Computed values

Formula	Symmetry	Method	Remark	Net magnetic moment [μB per formula unit]
orthorhombic CaPt$_2$O$_5$	Cmcm	hybrid DFT (HSE06)	-	0.00
RbMn2S2	I4/mmm	DFT-PBE	-	0.00
triclinic BiGa$_{17}$O$_{18}$(AsO$_4$)$_6$	P1	r2SCANh	-	0.00
monoclinic Ti$_3$O$_5$	Cc	r2SCAN+U	-	0.00
K2CuUCl8	P2/m	r2SCAN+U	-	1.00
cubic TiCoNiGa	F$\bar{4}$3m	DFT (r2SCAN)	-	1.99
MgGa2GeN4	Pmn21	hybrid DFT (HSE06)	-	0.00
tetragonal Pb$_2$InBr$_5$	I4/mcm	HSE06+D3	-	0.00
Co2AgCu	P4mm	hybrid DFT (HSE06)	another spin order may be lower	4.02
monoclinic Sr$_2$Fe$_2$As$_3$P	Pm	DFT (r2SCAN)	-	0.00
tetragonal Pt$_5$NiZn$_4$	P4/mmm	TASK	another spin order may be lower	1.29
orthorhombic Y$_7$Ir$_2$Se$_2$	Imm2	r2SCAN+rVV10	-	0.00
monoclinic LiCuO$_2$	C2/m	r2SCAN+rVV10	-	0.00
monoclinic TaOBr$_2$	C2/m	vdW-DF-cx	-	0.00
hexagonal LaYAu$_2$Ge$_2$	P$\bar{6}$m2	DFT (r2SCAN)	-	0.00
Y3Ge2Si	Cmcm	DFT (r2SCAN)	-	0.00
rhombohedral Ra$_3$Cr$_2$S$_6$	R$\bar{3}$c	DFT (r2SCAN)	-	0.00
tetragonal CaWO$_4$	I4$_1$/amd	r2SCAN0	-	0.00
orthorhombic CuInUTe$_3$	Cmcm	r2SCAN+rVV10	-	2.01
tetragonal Hf$_6$CN$_2$	P4$_2$/mnm	DFT (r2SCAN)	-	0.00
SrGe2F11	Ima2	DFT (r2SCAN)	-	0.00
tetragonal Rb$_2$NiMnCl$_6$	P4/mmm	r2SCAN+U	-	0.00
rhombohedral Co$_3$NiO$_6$	R3	DFT (r2SCAN)	another spin order may be lower	1.0
tetragonal Sr$_2$Fe$_2$OSe$_2$F$_2$	I4/mmm	rVV10	other calculations of this phase find no net moment	7.56
tetragonal InGaTe$_2$	I4/mcm	HSE06+D3	-	0.00
tetragonal KNaB$_{10}$C$_2$	I4mm	DFT (r2SCAN)	-	0.00
tetragonal TiAu$_3$	I4/mmm	revPBE	-	0.03
monoclinic Mn$_2$TeSe$_2$O$_8$	C2/c	DFT (r2SCAN)	-	0.00
tetragonal Cs$_2$NaIrO$_4$	I4/mmm	DFT (r2SCAN)	-	0.00
tetragonal GdFe$_2$Ge$_2$	I4/mmm	DFT (r2SCAN)	the magnetic order is undecided	12.36
orthorhombic AsO$_2$	Pnma	hybrid DFT (HSE06)	-	0.00
orthorhombic La$_2$SnBi	Cmcm	r2SCAN+rVV10	-	0.00